Crystal, Theory, Gibbs free energy of grain boundary segregation [eV], GB segregation energy at the energetically preferred site [eV], Volume misfit of the solute atom [Å³]
platinum in aluminum at 650 K, DFT (r2SCAN), -0.588, -0.788, -4.76
sulfur in platinum at 850 K, DFT (r2SCAN), -1.132, -1.737, 2.846
Sb in Cu at 450 K, DFT (r2SCAN), -0.733, -1.09, 11.6